DFT results

DFT-r2SCAN gives sodium zirconium selenide (Na₂ZrSe₃) [C2/m] a r2SCAN band gap without spin-orbit coupling of 1.69 eV.
DFT-r2SCAN predicts that CsLaGe2Br8 [P-1] has a r2SCAN band gap without spin-orbit coupling of 3.16 eV.
DFT-r2SCAN predicts that cesium calcium chloride (Cs₂CaCl₄) [I4/mmm] has a r2SCAN band gap without spin-orbit coupling of 5.90 eV.
DFT-r2SCAN predicts that C8H17N3O4S2 [P21] has a r2SCAN band gap without spin-orbit coupling of 5.12 eV.